Computed values

r2SCAN+U shifted to the HSE06 gap gives YMnCrO5 [P21/c] a calculated onset above band gap of 0.02 eV, an onset of direct absorption at 10 per μm of 1.88 eV, a direct absorption at 589 nm of 26 per μm and an efficiency of an ideal solar cell 0.5 μm thick by direct absorption of 27.8 %.
DD-RSH-CAM predicts that Si_C in 4H-CSi [P63mc] (site at 0 0 0.19, multiplicity 2, Wyckoff letter a) (remark: further charges may be stable) has a transition level above valence band (+1/0) of 0.49 eV and a transition level below conduction band (+1/0) of 2.87 eV.
r²SCAN predicts that monoclinic Cr3Se4 [C2/m] has a rms displacement at 298 K (Cr, a) of 0.085 Å, a rms displacement at 298 K (Cr, b) of 0.086 Å, a rms displacement at 298 K (Cr, c) of 0.084 Å, a rms displacement at 298 K (Se, a) of 0.088 Å, a rms displacement at 298 K (Se, b) of 0.083 Å and a rms displacement at 298 K (Se, c) of 0.082 Å.
r²SCAN predicts that KY2CuS4 (potassium yttrium copper sulfide) [Cmcm] (300 K) has a lattice thermal conductivity within one 100 nm grain (a) of 3.4 W/(m K), a lattice thermal conductivity within one 100 nm grain (b) of 1.5 W/(m K) and a lattice thermal conductivity within one 100 nm grain (c) of 1.7 W/(m K).
r2SCAN+rVV10, against HSE06's band edges predicts that Sb_Te in CdBeTe2 (cadmium beryllium telluride) [Pca21] has a defect's deepest level, from the nearer band edge of 0.60 eV, a defect's acceptor level, above the valence-band top of 0.60 eV, a defect's classical barrier to capture of 4.30 eV and a peak energy of the acceptor's emission of 1.90 eV.
r²SCAN gives Ca2IrPdP2 (calcium iridium palladium phosphide) [Pmc21] a shear modulus of 41.3 GPa, a Young's modulus of 108 GPa, a Poisson ratio of 0.31, a density of 6.22 g/cm³, a hydrostatic bulk modulus of 89.7 GPa and a universal anisotropy index of 0.68.
PET-OMat-S (machine-learned potential) predicts that the Hf-Cu-Zn compound HfCuZn2 [F-43m] has a lowest optical phonon at the zone centre (negative if imaginary) of 139.8 cm⁻¹.
r²SCAN predicts that CNTi3Zn [P-3m1] has an absorption of a small sphere in water (400 to 700 nm) of 16 μm²/μm³ and an absorption of a small sphere in water (700 to 1350 nm) of 5.7 μm²/μm³.
r2SCAN+rVV10 predicts that 3R-CNb2S2 has a mean on site force constant (Nb) of 229 N/m, a mean on site force constant (C) of 228 N/m and a mean on site force constant (S) of 167 N/m.
r2SCAN+SOC predicts that a (1 1 0) slab of Y2PdGe (yttrium palladium germanide) [Amm2] (slab thickness = 11.5 Å) (remark: doubtful: it includes the strain energy of another functional's geometry) has a surface energy of 1.11 J/m2.
r²SCAN gives RbK4Np3O12 (rubidium potassium neptunium oxide) [Im-3m] a calculated least direct gap of 0.57 eV and a calculated band gap with spin-orbit coupling of 0.39 eV.
SG4 predicts that Ge_C (site 1 of 2) in C2N3Nb5Ta5 [P3m1] (16.7% Ge doping) has a density of states within about 0.4 eV of the Fermi level of 0.389 states/eV per atom.
HSE gives a (1 0 0) slab of GeOSe2Sr [P212121] (slab thickness = 9.3 Å) a surface energy of 0.53 J/m2.
r2SCAN with HSE06 band edges gives F on O's site in MgMoO4·H2O [P-1] (site 2i at 0.14 0.63 0.83) an emission width at 300 K (hole capture at charge 0) of 0.83 eV.
HSE06+D3 gives MgGeS2 [P-3m1] a calculated band gap of 0.83 eV.
r²SCAN gives Sr2EuPtO6 (strontium europium platinum oxide) [P21/c] a formation energy of -2.29 eV/atom.
r²SCAN gives In3Si23 (indium silicide) [Pm-3n] a field gradient Vzz (In) of -1.24 ×10²¹ V/m², a field gradient's asymmetry (In) of 0.00, a quadrupole coupling size (In) of 23.2 MHz and a highest NQR line (In) of 3.86 MHz.
r²SCAN predicts that the Ti-In-Bi compound Ti5In2Bi [I4/mmm] has a states at the Fermi level per eV per atom of its element (Ti 3d) of 0.90, a states at the Fermi level per eV per atom of its element (In 5s) of 0.009, a states at the Fermi level per eV per atom of its element (In 5p) of 0.12, a states at the Fermi level per eV per atom of its element (Bi 6s) of 0.004 and a states at the Fermi level per eV per atom of its element (Bi 6p) of 0.077.
HSE06 + spin-orbit coupling gives conduction-band electrons in As2BiS4 [P1] a Seebeck coefficient at 600 K (doping 1e+18 per cm³) of -628 μV/K, a Seebeck coefficient at 600 K (doping 1e+19 per cm³) of -430 μV/K, a Seebeck coefficient at 600 K (doping 1e+20 per cm³) of -238 μV/K and a Seebeck coefficient at 600 K (doping 1e+21 per cm³) of -76 μV/K.
r²SCAN predicts that La2MgSnC (lanthanum magnesium tin carbide) [P4/mmm] has an interband ε2 (0.5 eV) of 28, an interband ε2 (0.75 eV) of 22, an interband ε2 (1 eV) of 16, an interband ε2 (1.25 eV) of 17, an interband ε2 (1.5 eV) of 17 and an interband ε2 (2 eV) of 14.
WC gives the (11-20) surface of YGaSe2 [R-3m] (10.1 Å film) a surface ionization energy of 3.81 eV.
r²SCAN predicts that a (0001) slab of α-Ga2O3 [R-3c] (terminated by Ga over 3 O) has an outer atoms move out from slab middle (Ga) of -0.70 Å.
r2SCAN+rVV10 with HSE06 band edges gives Li_i in BiNO4 [Pcca] (in equilibrium with the competing phases the host would decompose into) (remark: further charges may be stable) a formation energy with Fermi level in mid gap of 0.78 eV.
GGA-PBEsol gives Al2PAs [Pmn21] (+2.4% uniaxial strain along [010], other dimensions held) a calculated smallest direct gap of 1.580 eV.